First-principles data

Mg3ZnN [Pm-3m] was studied in r2SCAN, where its defect-free London length λ_L calculated with r2SCAN, including the spin-orbit correction if any equals 50 nm, its intrinsic coherence length ξ_0 (r²SCAN, SOC-corrected where applicable) equals 1526 nm, its λ × mean-squared phonon energy from r2SCAN (SOC correction included, if any) equals 440 meV² and its ω_log equals 26.2 meV.